Task: estimate the r2SCAN with spin-orbit coupling result for BeZnSi2As4 [I-4].
Answer: inversion energy by r2SCAN (negative if inverted) 1.35 eV